At the PBEsol+DMFT level, Cu$_2$Co in #164 (biaxially strained by +3% in the (0001) plane) shows a Sommerfeld parameter γ of 33.09 mJ/(mol K²).

At the DFT-r2SCAN level, La2Rh3 in Cmce shows an energy above the hull (EAH) of 79 meV atom⁻¹, an E$_{coh}$ of 5.52 eV atom⁻¹, a density of states at the Fermi energy of 0.90 per eV per atom, an unenhanced Sommerfeld coefficient γ of 10.60 mJ/(mol K²) and a density of 9.16 g/cm3.

According to DFT-r2SCAN, Ti2VGe in P4/mmm has an energy above the hull (EAH) of 117 meV atom⁻¹, an E$_{coh}$ of 4.87 eV atom⁻¹, a density of states at the Fermi energy of 0.59 per eV per atom, an unenhanced Sommerfeld coefficient γ of 5.60 mJ/(mol K²) and a density of 5.87 g/cm3.

According to DFT-r2SCAN, CuIr$_2$Y$_4$ in #166 has an energy above the hull (EAH) of 17 meV atom⁻¹, an E$_{coh}$ of 5.62 eV atom⁻¹, a density of states at the Fermi energy of 0.67 per eV per atom, an unenhanced Sommerfeld coefficient γ of 10.99 mJ/(mol K²), a density of 8.42 g/cm3 and a formation energy E$_f$ calculated with spin–orbit coupling (SOC) of -0.668 eV atom⁻¹.

According to DFT-r2SCAN, GaPtCa in #62 has an energy above the hull (EAH) of 0.0 meV atom⁻¹, an E$_{coh}$ of 4.52 eV atom⁻¹, a density of states at the Fermi energy of 0.55 per eV per atom, an unenhanced Sommerfeld coefficient γ of 3.87 mJ/(mol K²), a density of 8.52 g/cm3 and a formation energy E$_f$ calculated with spin–orbit coupling (SOC) of -0.968 eV atom⁻¹.

At the DFT-r2SCAN level, Sc$_4$GeSe$_3$ in #65 shows an energy above the hull (EAH) of 1 meV atom⁻¹, an E$_{coh}$ of 5.11 eV atom⁻¹, a density of states at the Fermi energy of 0.40 per eV per atom, an unenhanced Sommerfeld coefficient γ of 7.60 mJ/(mol K²) and a density of 4.92 g/cm3.

According to r²SCAN+rVV10, Bi$_4$Mg$_5$Sr in #164 has a lattice vibrational entropy at 50 K of 75 J/(mol K), a lattice vibrational entropy at 100 K of 175 J/(mol K), a lattice vibrational entropy at 200 K of 319 J/(mol K), a lattice vibrational entropy at 298 K of 412 J/(mol K), a lattice vibrational entropy at 600 K of 582 J/(mol K) and a lattice vibrational entropy at 1000 K of 709 J/(mol K).

According to DFT-r2SCAN, NiFeSi$_2$ in #8 has an energy above the hull (EAH) of 71 meV atom⁻¹, an E$_{coh}$ of 4.98 eV atom⁻¹, a density of states at the Fermi energy of 0.14 per eV per atom, an unenhanced Sommerfeld coefficient γ of 1.28 mJ/(mol K²) and a density of 6.52 g/cm3.

At the PBEsol+DMFT level, the (110) surface of CoCuAl2 in Fm-3m (4.1 Å film) shows a Sommerfeld parameter γ of 12.776 mJ/(mol K²).

According to r²SCAN+rVV10, harmonic, Be$_2$Hf$_4$GeSiTe$_2$ in #25 (element: Ge) has an ω$_{upper}$/ω$_{lower}$ of the lowest phonon gap (r2SCAN, 1 if none) of 1.12, a zero-point energy (ZPE) calculated with r2SCAN of 45.2 meV atom⁻¹, a harmonic vibrational entropy at 298 K from r2SCAN of 288 J/(mol K), an average vibrational frequency of Ge (r2SCAN) of 219 1/cm, a Ge-sublattice mean force constant at the r2SCAN level of 240 N/m and a single-axis r.m.s. atomic displacement √⟨u²⟩ of Ge at T = 0 K (r2SCAN meta-GGA) of 0.035 angstrom.

According to DFT-r2SCAN, Al$_2$GeO$_4$ in #40 has a lattice vibrational entropy at 50 K of 7.0 J/(mol K), a lattice vibrational entropy at 100 K of 28.0 J/(mol K), a lattice vibrational entropy at 200 K of 74.9 J/(mol K), a lattice vibrational entropy at 298 K of 117.6 J/(mol K), a lattice vibrational entropy at 600 K of 215.6 J/(mol K) and a lattice vibrational entropy at 1000 K of 298.9 J/(mol K).

At the DFT-r2SCAN level, PdYF$_6$ in #2 shows a lattice vibrational entropy at 50 K of 24.8 J/(mol K), a lattice vibrational entropy at 100 K of 69.6 J/(mol K), a lattice vibrational entropy at 200 K of 153.6 J/(mol K), a lattice vibrational entropy at 298 K of 218.4 J/(mol K), a lattice vibrational entropy at 600 K of 346.4 J/(mol K) and a lattice vibrational entropy at 1000 K of 445.6 J/(mol K).

At the DFT-r2SCAN level, Zr$_2$AsTe in #194 shows an energy above the hull (EAH) of 0.0 meV atom⁻¹, an E$_{coh}$ of 5.32 eV atom⁻¹, a density of states at the Fermi energy of 0.42 per eV per atom, an unenhanced Sommerfeld coefficient γ of 3.92 mJ/(mol K²), a density of 7.03 g/cm3 and a formation energy E$_f$ calculated with spin–orbit coupling (SOC) of -1.189 eV atom⁻¹.

At the DFT-r2SCAN level, Au$_5$CuPd in #65 shows an energy above the hull (EAH) of 101 meV atom⁻¹, an E$_{coh}$ of 3.56 eV atom⁻¹, a density of states at the Fermi energy of 0.31 per eV per atom, an unenhanced Sommerfeld coefficient γ of 5.11 mJ/(mol K²), a density of 15.41 g/cm3 and a formation energy E$_f$ calculated with spin–orbit coupling (SOC) of 0.021 eV atom⁻¹.

According to r²SCAN+U+rVV10, Fe$_2$SrNaCl$_8$ in #12 has an energy above the hull (EAH) of 95 meV atom⁻¹, a density of states at the Fermi energy of 0.84 per eV per atom, an unenhanced Sommerfeld coefficient γ of 23.8 mJ/(mol K²) and a density of 2.56 g/cm3.

At the r²SCAN+rVV10 level, InTeBr in #14 shows a constant-volume heat capacity at 50 K of 41.1 J/(mol K), a constant-volume heat capacity at 100 K of 60.3 J/(mol K), a constant-volume heat capacity at 200 K of 70.5 J/(mol K), a constant-volume heat capacity at 298 K of 72.6 J/(mol K), a constant-volume heat capacity at 600 K of 74.4 J/(mol K) and a constant-volume heat capacity at 1000 K of 74.7 J/(mol K).